AuGaCl4 (P-42c); r2SCAN; cell volume: 346.4 Å³; number of formula units Z: 2
NaAg2SbO4 (P4122); r2SCAN; cell volume (32 atoms): 433.6 Å³; volume per atom: 13.55 Å³
Ga5N2PAs2 (R3m); PBEsol; cell volume (hexagonal axes, 30 atoms): 521.1 Å³
TiSi6(BH4)4F24 (C2); r²SCAN+rVV10; cell volume (102 atoms): 1241 Å³
K2TeBr4I2 (I4/m); HSE06; cell volume: 701.8 Å³; number of atoms in the cell: 18
Be3CdSe2Te2 (Fmm2); SG4; cell volume: 697.6 Å³; number of atoms in the cell: 32
GeS2 (P42/mnm); PET-OMat-S (machine-learned potential); cell volume (Z = 2): 125.2 Å³; volume per atom: 20.87 Å³
MoAu5 (Cmmm); r2SCAN (remark: not the ground state); cell volume: 211.1 Å³; number of atoms in the cell: 12; volume per atom: 17.59 Å³
YScO2S (P4mm); SevenNet-l3i5+D3(BJ) (machine-learned potential); cell volume (5 atoms): 84.31 Å³
ZrTi3Se5Te3 (P3m1); rev-vdW-DF2; cell volume: 290.6 Å³; number of formula units Z: 1
ZnTaNO2 (I4/mcm); MACE-MPA-0+D3(BJ) (machine-learned potential); cell volume: 229.2 Å³; number of formula units Z: 4; volume per atom: 11.46 Å³
SnSiC2 (P-4m2); LDA; cell volume: 50.39 Å³; number of atoms in the cell: 4